DFT results

SnFeCsSe3 (Fmmm) | r2SCAN linear response | magnon bandwidth from linear-response theory: 186 meV | Weiss constant θ from linear-response Jij: -1654 K | spin-wave velocity (linear response): 82.6 km/s
CuAgLaBaO4 (P4mm) | r2SCAN linear response | magnon bandwidth from linear-response theory: 495 meV | Weiss constant θ from linear-response Jij: -291 K | spin-wave velocity (linear response): 159.6 km/s
palladium difluoride (I4_1/amd) | r2SCAN linear response | magnon bandwidth from linear-response theory: 180 meV | Weiss constant θ from linear-response Jij: -498 K
NiNd2O4 (I4/mmm) | r2SCAN linear response | magnon bandwidth from linear-response theory: 187 meV | Weiss constant θ from linear-response Jij: -560 K | spin-wave velocity (linear response): 77.1 km/s | mean-field Néel temperature T_N from linear-response theory: 623 K
ZnMnBaP2 (P4_2/mmc) | r2SCAN linear response | magnon bandwidth from linear-response theory: 105 meV | Weiss constant θ from linear-response Jij: -813 K | spin-wave velocity (linear response): 38.7 km/s
ReLi2O3 (C2/m) | r2SCAN linear response | magnon bandwidth from linear-response theory: 537 meV | Weiss constant θ from linear-response Jij: -1235 K | spin-wave velocity (linear response): 257.8 km/s
copper manganese arsenide (Pnma) | r2SCAN linear response | magnon bandwidth from linear-response theory: 90 meV | Weiss constant θ from linear-response Jij: -1252 K | spin-wave velocity (linear response): 39.3 km/s